{"compound": "MgB2GeO6", "space_group": "R-3", "method": "MACE-MPA-0 (machine-learned potential)", "Voigt–Reuss–Hill shear modulus [GPa]": 101.4, "E_VRH [GPa]": 250.9, "C11 [GPa]": 387.3, "C12 [GPa]": 103.7, "C13 [GPa]": 62.94, "C33 [GPa]": 244.4}
{"compound": "AgAl2S3I", "space_group": "Cm", "method": "MACE-MPA-0+D3(BJ) (machine-learned potential)", "Voigt–Reuss–Hill shear modulus [GPa]": 17.50, "E_VRH [GPa]": 46.41, "Poisson's ratio (Voigt–Reuss–Hill average)": 0.326, "longitudinal wave speed c_L in a polycrystal [km/s]": 4.231, "aggregate shear-wave velocity V_S [km/s]": 2.148, "Θ_D (elastic) [K]": 248.2}
{"compound": "hexagonal Ta3TiCu3", "space_group": "P-6m2", "method": "EAM (force field)", "Voigt–Reuss–Hill shear modulus [GPa]": 28.60, "E_VRH [GPa]": 79.80, "ω_max(Γ) of the simulation cell [cm⁻¹]": 315.5, "mixing enthalpy with respect to P6/mmm Ta4Cu3 and P6/mmm Ti4Cu3 [meV atom⁻¹]": 51.80, "Poisson's ratio (Voigt–Reuss–Hill average)": 0.395, "longitudinal wave speed c_L in a polycrystal [km/s]": 3.687}
{"compound": "In3P2Sb", "space_group": "P3m1", "method": "PET-OMAD-S (machine-learned potential)", "Voigt–Reuss–Hill shear modulus [GPa]": 24.25, "E_VRH [GPa]": 63.22, "C11 [GPa]": 86.93, "C12 [GPa]": 37.50, "C13 [GPa]": 32.14, "C33 [GPa]": 106.1}
{"compound": "monoclinic Ba2CaGa2P4", "space_group": "C2/m", "method": "PET-OMat-S+D3(BJ) (machine-learned potential)", "Voigt–Reuss–Hill shear modulus [GPa]": 28.75, "E_VRH [GPa]": 72.17, "ω_max(Γ) of the simulation cell [cm⁻¹]": 340.6, "Poisson's ratio (Voigt–Reuss–Hill average)": 0.255, "longitudinal wave speed c_L in a polycrystal [km/s]": 4.469, "aggregate shear-wave velocity V_S [km/s]": 2.562}
{"compound": "rhombohedral Co2Cu5Al", "space_group": "R-3m", "method": "EAM (force field)", "Voigt–Reuss–Hill shear modulus [GPa]": 36.20, "E_VRH [GPa]": 96.86, "C11 [GPa]": 166.8, "C12 [GPa]": 73.69, "C13 [GPa]": 53.09, "C33 [GPa]": 204.3}
{"compound": "cubic Li2AgSn", "space_group": "F-43m", "method": "PET-OMAD-S (machine-learned potential)", "Voigt–Reuss–Hill shear modulus [GPa]": 22.21, "E_VRH [GPa]": 58.35, "C11 [GPa]": 61.35, "C12 [GPa]": 47.50, "C44 [GPa]": 45.91, "Poisson's ratio (Voigt–Reuss–Hill average)": 0.313}
{"compound": "trigonal Cd2Al2Se3Te2", "space_group": "P-3m1", "method": "rVV10", "Voigt–Reuss–Hill shear modulus [GPa]": 16.18, "E_VRH [GPa]": 41.97, "C11 [GPa]": 70.18, "C12 [GPa]": 29.25, "C13 [GPa]": 16.86}
{"compound": "monoclinic HgSnGePAs", "space_group": "Pm", "method": "PET-MAD-S 1.6 (machine-learned potential)", "Voigt–Reuss–Hill shear modulus [GPa]": 22.21, "E_VRH [GPa]": 56.87, "Poisson's ratio (Voigt–Reuss–Hill average)": 0.280, "longitudinal wave speed c_L in a polycrystal [km/s]": 3.309, "aggregate shear-wave velocity V_S [km/s]": 1.829, "Θ_D (elastic) [K]": 207.8}
{"compound": "orthorhombic Y4SiPTe2", "space_group": "Imma", "method": "PET-OMAD-S (machine-learned potential)", "Voigt–Reuss–Hill shear modulus [GPa]": 41.68, "E_VRH [GPa]": 104.2, "Poisson's ratio (Voigt–Reuss–Hill average)": 0.250, "longitudinal wave speed c_L in a polycrystal [km/s]": 4.796, "aggregate shear-wave velocity V_S [km/s]": 2.768, "Θ_D (elastic) [K]": 310.6}
{"compound": "cubic RuCuTi2", "space_group": "Fm-3m", "method": "PET-OMAD-S (machine-learned potential)", "Voigt–Reuss–Hill shear modulus [GPa]": 27.47, "E_VRH [GPa]": 78.06, "C11 [GPa]": 176.1, "C12 [GPa]": 158.7, "C44 [GPa]": 56.33, "Poisson's ratio (Voigt–Reuss–Hill average)": 0.421}
{"compound": "monoclinic Cs3Bi3Se5S", "space_group": "Cm", "method": "PBEsol", "Voigt–Reuss–Hill shear modulus [GPa]": 18.05, "E_VRH [GPa]": 46.21, "ω_max(Γ) of the simulation cell [cm⁻¹]": 196.7, "mixing enthalpy with respect to R3m CsBiSe2 and R3m CsBiS2 [meV atom⁻¹]": 1.546, "Poisson's ratio (Voigt–Reuss–Hill average)": 0.280, "longitudinal wave speed c_L in a polycrystal [km/s]": 3.091}